1. trigonal vanadium hemicarbide (V2C) in P-3m1, no. 164, (0001) surface: DFT-PBEsol surface energy 2.95 J/m^2
2. monoclinic SnHgTl2Br4 in C2/m, no. 12: r²SCAN+rVV10 shifted to the HSE06 gap theoretical absorption edge offset above E_g 0.20 eV, direct absorption onset at α = 10 μm⁻¹ 3.29 eV, absorption coefficient at 589 nm from direct transitions 0.00 per μm, ideal solar cell efficiency for a 0.5 μm thick absorber with direct absorption only 15.1 %
3. orthorhombic ZrScLiS4 in Imma, no. 74: DFT-r2SCAN energy above hull (E_hull) 0.0 meV atom⁻¹, cohesive energy of the solid 5.23 eV/atom, calculated density 3.00 g/cm3
4. tetragonal Cu9BaGe4 in I4/mcm, no. 140: DFT-PBEsol compression modulus 119 GPa
5. orthorhombic CuPd14As in Amm2, no. 38: DFT-r2SCAN Cu-site V_zz 3.16 ×10²¹ V/m², (V_xx − V_yy)/V_zz at the Cu site 0.09, unsigned quadrupole coupling constant (QCC) of Cu 16.8 MHz, highest Cu NQR frequency 8.42 MHz, As-site V_zz -4.83 ×10²¹ V/m², (V_xx − V_yy)/V_zz at the As site 0.25
6. monoclinic ScY3S6 in P21/m, no. 11: DFT-r2SCAN average frequency weighted by the Y partial VDOS 145 1/cm, average frequency weighted by the Sc partial VDOS 203 1/cm, average frequency weighted by the S partial VDOS 235 1/cm
7. monoclinic Ni2SiP4O14 in C2/c, no. 15: r²SCAN+U maximum sphere-projected spin moment 1.73 μ_B, mean spin splitting ⟨ΔE_s⟩ of the filled bands (topmost 1 eV) 0.012 eV, average spin splitting within 1 eV above the conduction band minimum 0.005 eV, stabilization energy of the best altermagnetic state over the best competing magnetic state 0.0 meV per magnetic atom
8. Fm-3m Al(110) on P63/mmc PtSn(10-11), fit 3: r²SCAN+rVV10 ideal work of separation 3.14 J/m^2, shortest distance across the interface 2.43 Å, work function difference (film minus the substrate) -0.852 eV
9. cubic Al2Rh3La5 in I213, no. 199: DFT-r2SCAN average net Bader charge per La atom 1.12 e, average net Bader charge per Rh atom -2.21 e, average net Bader charge per Al atom 0.51 e
10. rhombohedral ZrNa2I6 in R-3, no. 148: r²SCAN+rVV10 theoretical energy band gap 2.05 eV
11. monoclinic RaFe2P2O8 in P21/c, no. 14: r²SCAN+U E_f(V_O) at the surface 4.30 eV
12. tetragonal ScYSi in I4/mmm, no. 139: DFT-PBEsol (remark: the magnetic order is undecided) net magnetic moment μ 0.13 μB/atom
13. spinel MgY2S4: DFT-r2SCAN band center of the strongest IR absorption 201 1/cm, IR intensity of the most intense mode 2137 km/mol, sum of IR intensities 3591 km/mol, highest LO frequency of the IR-active modes 370 1/cm
14. Zn3(AsO4)2·8H2O in C2/m, at 300 K: r²SCAN+rVV10 thermal-conductivity-weighted median phonon group velocity 2.7 km/s, median lifetime of heat-carrying phonons 6.5 ps
15. tetragonal AlZn2AgO4 in I-42m, no. 121: DFT-r2SCAN average volume of silver atoms by Bader partitioning 18.3 Å^3, average volume of zinc atoms by Bader partitioning 10.4 Å^3, average volume of aluminum atoms by Bader partitioning 3.5 Å^3, average volume of oxygen atoms by Bader partitioning 13.6 Å^3
16. K2MoO3(C2O4)·H2O in P21/c: r²SCAN+U+rVV10 Mo-site V_zz 6.64 ×10²¹ V/m², (V_xx − V_yy)/V_zz at the Mo site 0.01, unsigned quadrupole coupling constant (QCC) of Mo 3.53 MHz, highest Mo NQR frequency 1.06 MHz
17. cubic Si7C in P-43m, no. 215: DFT-HSE06 net magnetic moment μ 0.00 μB/atom
18. tetragonal PtCa2Se in P4/mmm, no. 123: PET-MAD-S 1.6+D3(BJ) (machine-learned potential) lowest Γ-point phonon frequency excluding acoustic modes (imaginary reported as negative) 39.87 1/cm
19. triclinic SiAsS in P-1, no. 2, uniaxially strained by -1.2% along [100]: HSE06+D3 theoretical energy band gap 2.06 eV
20. tetragonal CuSrSF in P4/nmm, no. 129, vacancy on the S sublattice: DD-RSH-CAM (+1/+2) CTL above the VBM 1.18 eV, (+1/+2) CTL below the CBM 2.75 eV, (0/+1) CTL above the VBM 1.34 eV, (0/+1) CTL below the CBM 2.59 eV, (-1/0) CTL above the VBM 3.55 eV, (-1/0) CTL below the CBM 0.37 eV
21. monoclinic As2S3O12 in P21/c, no. 14: DFT-HSE06 theoretical energy band gap 6.49 eV
22. Ba2NdMoO6 in C2/m: r²SCAN+U largest local spin moment inside an atomic sphere, neglecting 4f moments 0.52 μ_B
23. cubic Sn2Ag3Ge3P6 in I-43m, no. 217: DFT-r2SCAN specific heat (300 K) 0.333 J g⁻¹ K⁻¹
24. rhombohedral GaScY2N4 in R3m, no. 160: PET-OMAD-S (machine-learned potential) lowest Γ-point phonon frequency excluding acoustic modes (imaginary reported as negative) 79.78 1/cm